1. CsK<sub>2</sub> [Fd-3m]: PBEsol cell volume 2018 Å³, number of formula units Z 8, volume per atom 84.07 Å³